{"formula": "Pt5Ge", "sg": "C2/m", "xc": "DFT (r2SCAN)", "unit-cell volume (Z = 4) [Å³]": 368.5}
{"formula": "SrMg4O5", "sg": "I4", "xc": "r2SCAN+rVV10", "unit-cell volume (Z = 2) [Å³]": 228.8}
{"formula": "Na2SnZrS4", "sg": "P2/m", "xc": "BEEF-vdW", "unit-cell volume (8 atoms) [Å³]": 180.3, "volume per atom [Å³]": 22.54}
{"formula": "RuPdNi2Ge2", "sg": "P4mm", "xc": "hybrid DFT (HSE06)", "unit-cell volume (6 atoms) [Å³]": 78.03}